Simulation summary

tungstia in P21/c, Fe_i defect, under the most favorable growth conditions for the defect; r²SCAN with HSE06 band edges (remark: further charges may be stable); charge-state +4 formation energy (EF at the VB maximum) -8.01 eV; charge-state +3 formation energy (EF at the VB maximum) -7.13 eV; charge-state +2 formation energy (EF at the VB maximum) -4.61 eV; charge-state +1 formation energy (EF at the VB maximum) -1.84 eV